- amorphous Ti68Nb32 oxide: r2SCAN+rVV10 (remark: a learned potential made the glass; this method failed its lab check; its conductivities tend to be low) k<sub>AF</sub> (T = 600 K) 1.21 W m-1 K-1
- a-Hf<sub>0.55</sub>Zr<sub>0.29</sub>Si<sub>0.16</sub>O<sub>x</sub>: r2SCAN+rVV10 (remark: a learned potential made the glass; this method failed its lab check; its conductivities tend to be low) k<sub>AF</sub> (T = 100 K) 0.400 W m-1 K-1, k<sub>AF</sub> (T = 150 K) 0.560 W m-1 K-1, k<sub>AF</sub> (T = 200 K) 0.680 W m-1 K-1, k<sub>AF</sub> (T = 250 K) 0.766 W m-1 K-1, k<sub>AF</sub> (T = 400 K) 0.908 W m-1 K-1, k<sub>AF</sub> (T = 500 K) 0.952 W m-1 K-1
- amorphous Hf39La26Al24Ta11 oxide: r2SCAN+rVV10 (remark: a learned potential made the glass; this method failed its lab check; its conductivities tend to be low) k<sub>AF</sub> (T = 100 K) 0.384 W m-1 K-1, k<sub>AF</sub> (T = 150 K) 0.529 W m-1 K-1, k<sub>AF</sub> (T = 200 K) 0.637 W m-1 K-1, k<sub>AF</sub> (T = 250 K) 0.716 W m-1 K-1, k<sub>AF</sub> (T = 400 K) 0.843 W m-1 K-1, k<sub>AF</sub> (T = 500 K) 0.883 W m-1 K-1
- amorphous silicon barium yttrium oxynitride (Si<sub>0.73</sub>Ba<sub>0.21</sub>Y<sub>0.06</sub>O<sub>0.542</sub>N<sub>0.812</sub>): r2SCAN+rVV10 (remark: a learned potential made the glass; this method failed its lab check; its conductivities tend to be low) k<sub>AF</sub> (T = 600 K) 0.891 W m-1 K-1
- a-Se<sub>0.4</sub>Ge<sub>0.29</sub>Te<sub>0.17</sub>In<sub>0.14</sub>: r2SCAN+rVV10 (remark: a learned potential made the glass; this method failed its lab check; its conductivities tend to be low) k<sub>AF</sub> (T = 600 K) 0.172 W m-1 K-1
- a-Al<sub>0.54</sub>B<sub>0.26</sub>Si<sub>0.2</sub>O<sub>1.6</sub>: r2SCAN+rVV10 (remark: a learned potential made the glass; this method failed its lab check; its conductivities tend to be low) k<sub>AF</sub> (T = 600 K) 1.19 W m-1 K-1
- amorphous Nb45Hf44Ta11 oxide: r2SCAN+rVV10 (remark: a learned potential made the glass; this method failed its lab check; its conductivities tend to be low) k<sub>AF</sub> (T = 600 K) 0.906 W m-1 K-1
- a-Se<sub>0.58</sub>Ga<sub>0.24</sub>Sb<sub>0.18</sub>: r2SCAN+rVV10 (remark: a learned potential made the glass; this method failed its lab check; its conductivities tend to be low) k<sub>AF</sub> (T = 100 K) 0.162 W m-1 K-1, k<sub>AF</sub> (T = 150 K) 0.175 W m-1 K-1, k<sub>AF</sub> (T = 200 K) 0.181 W m-1 K-1, k<sub>AF</sub> (T = 250 K) 0.183 W m-1 K-1, k<sub>AF</sub> (T = 400 K) 0.187 W m-1 K-1, k<sub>AF</sub> (T = 500 K) 0.187 W m-1 K-1
- a-Hf<sub>0.42</sub>Ti<sub>0.31</sub>Ta<sub>0.27</sub>O<sub>2.13</sub>: r2SCAN+rVV10 (remark: a learned potential made the glass; this method failed its lab check; its conductivities tend to be low) k<sub>AF</sub> (T = 100 K) 0.388 W m-1 K-1, k<sub>AF</sub> (T = 150 K) 0.546 W m-1 K-1, k<sub>AF</sub> (T = 200 K) 0.670 W m-1 K-1, k<sub>AF</sub> (T = 250 K) 0.762 W m-1 K-1, k<sub>AF</sub> (T = 400 K) 0.918 W m-1 K-1, k<sub>AF</sub> (T = 500 K) 0.969 W m-1 K-1
- amorphous silicon yttrium oxynitride (Si<sub>0.61</sub>Y<sub>0.39</sub>O<sub>1.381</sub>N<sub>0.283</sub>): r2SCAN+rVV10 (remark: a learned potential made the glass; this method failed its lab check; its conductivities tend to be low) k<sub>AF</sub> (T = 600 K) 0.918 W m-1 K-1
- amorphous Nb58Zr18Te24 oxide: r2SCAN+rVV10 (remark: a learned potential made the glass; this method failed its lab check; its conductivities tend to be low) k<sub>AF</sub> (T = 600 K) 0.862 W m-1 K-1
- a-Zr<sub>0.55</sub>Si<sub>0.37</sub>La<sub>0.08</sub>O<sub>1.96</sub>: r2SCAN+rVV10 (remark: a learned potential made the glass; this method failed its lab check; its conductivities tend to be low) k<sub>AF</sub> (T = 100 K) 0.417 W m-1 K-1, k<sub>AF</sub> (T = 150 K) 0.576 W m-1 K-1, k<sub>AF</sub> (T = 200 K) 0.689 W m-1 K-1, k<sub>AF</sub> (T = 250 K) 0.770 W m-1 K-1, k<sub>AF</sub> (T = 400 K) 0.903 W m-1 K-1, k<sub>AF</sub> (T = 500 K) 0.948 W m-1 K-1